Simulation summary

We ran HSE06 on AuHg2GaS4 (I-42m, tetragonal) and found that its E_f is -0.3 eV atom⁻¹. We ran r²SCAN on K2TaF7 (Pnma, orthorhombic) and found that its E_f is -3.5 eV atom⁻¹. When Ru5Rh4 (I4/mmm, tetragonal) is calculated with r²SCAN, the E_f is 0.0 eV atom⁻¹. When Ga5P3Se3 (Pmm2, orthorhombic) is calculated with r²SCAN, the E_f is -0.6 eV atom⁻¹. When Pt4Ag5 (Cm, monoclinic) is calculated with r²SCAN, the E_f is 0.0 eV atom⁻¹. We ran r²SCAN on Y2Ir3Si5 (Ibam, orthorhombic) and found that its E_f is -1.0 eV atom⁻¹. When LiAg2NpSe4 (P2/m, monoclinic) is calculated with r²SCAN, the E_f is -0.9 eV atom⁻¹. We ran r²SCAN+rVV10 on Ho4InS2 (Cmcm, orthorhombic) and found that its E_f is -1.5 eV atom⁻¹. When Y3FeCo8 (R-3m, rhombohedral) is calculated with r²SCAN, the E_f is -0.1 eV atom⁻¹. We ran PBEsol on HfNbMn2 (P4/mmm, tetragonal) and found that its E_f is -0.2 eV atom⁻¹. We ran LAK on Hf3WC4 (Pm-3m, cubic) and found that its E_f is -0.7 eV atom⁻¹. When Pt6Cu2In (P4_2/mnm, tetragonal) is calculated with r²SCAN, the E_f is -0.2 eV atom⁻¹. We ran r²SCAN+rVV10 on Zn2OS (P2_1, monoclinic) and found that its E_f is -1.3 eV atom⁻¹. We ran r²SCAN+rVV10 on AlSbSeCl4 (I-4) and found that its E_f is -1.3 eV atom⁻¹. We ran PBEsol+D3(BJ) on Ga5As4Sb (Imm2) (remark: doubtful: it includes the strain energy of another functional's geometry) and found that its E_f is -0.2 eV atom⁻¹. We ran r²SCAN on Mg6Rh2Cu (P-3m1) and found that its E_f is -0.3 eV atom⁻¹. We ran BLYP on Cd5Hg3Se4Te4 (R3m, rhombohedral) (remark: doubtful: it includes the strain energy of another functional's geometry) and found that its E_f is -0.4 eV atom⁻¹. When Li4CrO5 (C2/c, monoclinic) is calculated with r²SCAN, the E_f is -2.1 eV atom⁻¹. When Sr8Co8O23 (Fmm2, orthorhombic) is calculated with r²SCAN+U, the E_f is -1.9 eV atom⁻¹. We ran r²SCAN+rVV10 on K2HgSnSe4 (I-42m, tetragonal) and found that its E_f is -0.9 eV atom⁻¹. We ran r²SCAN on Ca2MgRh2Sn3 (Cm, monoclinic) and found that its E_f is -0.7 eV atom⁻¹. When BiMnGaO5 (Pbam) is calculated with r²SCAN+U, the E_f is -1.8 eV atom⁻¹. When Pt6TlGa5 (P-62m) is calculated with r²SCAN, the E_f is -0.6 eV atom⁻¹. When Be4PoTe3 (P-43m, cubic) is calculated with HSE06+D3, the E_f is -0.4 eV atom⁻¹.